First-principles data

La<sub>4</sub>SSbSe<sub>2</sub> in Imma, neutral antimony on the sulfur site, 32-atom simulation cell, with respect to the elemental phases | WC (remark: doubtful: it includes the strain energy of another functional's geometry) | E<sub>form</sub> 1.84 eV
BaCuS<sub>3</sub>Sc in Cmcm | r2SCAN | wavenumber ν̃ of the most intense IR line 188 cm⁻¹ | absolute infrared intensity of the most intense band 1044 km/mol | summed IR intensity ΣI_IR 2947 km/mol | highest polar longitudinal optical phonon frequency 348 cm⁻¹
Pd3In in Pm-3m | PET-OMAD-S (machine-learned potential) | Voigt–Reuss–Hill shear modulus 42.73 GPa | E<sub>VRH</sub> 117.5 GPa | c<sub>11</sub> 183.4 GPa | c<sub>12</sub> 143.3 GPa | c<sub>44</sub> 70.48 GPa | Poisson's ratio (Voigt–Reuss–Hill average) 0.375
Mg<sub>3</sub>O<sub>11</sub>Ta<sub>6</sub> in P-3m1, conduction-band electrons | r²SCAN with spin–orbit coupling (remark: The undoped crystal's own electrons and holes change the coefficient by 10 μV/K or more up to 10¹⁹ per cm³ at 600 K and up to 10²⁰ at 900 K, and the second set's often at heavier doping and lower temperature too. Those values hang on the gap, and on giving electrons and holes the same relaxation time. r2SCAN usually makes a gap too narrow. HSE06 gives these bands a gap of 1.17 eV) | S at carrier concentration 1e+18 cm⁻³ and T = 900 K -89 uV/K | S at carrier concentration 1e+19 cm⁻³ and T = 900 K -165 uV/K | S at carrier concentration 1e+20 cm⁻³ and T = 900 K -316 uV/K | S at carrier concentration 1e+21 cm⁻³ and T = 900 K -146 uV/K
ordered W<sub>0.8</sub>Mo<sub>0.2</sub>Cr in P4/mmm | r2SCAN | average QTAIM atomic volume of W 16.6 Å3 | average QTAIM atomic volume of Mo 15.6 Å3 | average QTAIM atomic volume of Cr 10.8 Å3
CdNa<sub>6</sub>Sn<sub>2</sub> in C2/m, pressure: 6 GPa | r2SCAN | length of lattice vector a 9.564 Å | b 5.161 Å | cell parameter along the c axis 8.474 Å | ρ<sub>calc</sub> 3.878 g/cm^3 | average nearest-neighbor distance 2.894 Å | shortest Na nearest-neighbour distance 2.968 Å
Ag<sub>2</sub>BaKTe<sub>4</sub> in I4mm | r²SCAN+rVV10 | interband imaginary permittivity ε″ at 3 eV 3.2 | interband imaginary permittivity ε″ at 5 eV 8.1
tetragonal BaTiO<sub>3</sub>(100)/cubic TiPtGe(110) | r²SCAN+rVV10 with HSE06 band edges | valence band offset of BaTiO<sub>3</sub> with respect to TiPtGe -2.95 eV | conduction band offset of BaTiO<sub>3</sub> with respect to TiPtGe -1.17 eV
OSc<sub>3</sub>Zr in Cm, (001)-oriented surface, terminated by Zr over Sc and, on the other side, terminated by ScZr over 2 Sc | r2SCAN | averaged surface energy E<sub>surf</sub> 1.51 J/m² | average tensile surface stress (τ<sub>11</sub> + τ<sub>22</sub>)/2 0.6 N/m
Ni8FeS8 in Fm-3m | HSE06 | calculated bandgap energy 0.00 eV
F<sub>6</sub>Mg<sub>2</sub>Zn in P-3m1 | r²SCAN with spin–orbit coupling | spin-orbit-induced spin splitting in the valence band 0.00 meV | valence-band spin-splitting constant 0.00 eV Å | spin-orbit-induced spin splitting in the conduction band 0.00 meV | conduction-band spin-splitting constant α 0.00 eV Å
Cr<sub>5</sub>Se<sub>8</sub> in C2/m | r2SCAN | g(E<sub>F</sub>) 0.20 per eV per atom
Nb<sub>8</sub>PtS<sub>20</sub> in C2/m, (201)-oriented surface, terminated by a half-occupied layer of S over 2 S and S | r²SCAN+rVV10 | surface energy γ 0.19 J/m²
BaRu2Ge2 in Fddd, at 4.5 GPa | r2SCAN | V/N 20.7 Å³ per atom
Ga<sub>2</sub>MnNb<sub>6</sub> in P-62m | r2SCAN | CIE L* 79 | CIELAB red-green coordinate a* 2 | b* (CIELAB color) 0.00 | C*<sub>ab</sub> 2
NaCl-type HLi, substitutional chromium on the lithium site, at the chemical potential limit most favorable to the defect | r²SCAN with HSE06 band edges | formation energy in the -1 charge state with the Fermi level at the valence band maximum 6.18 eV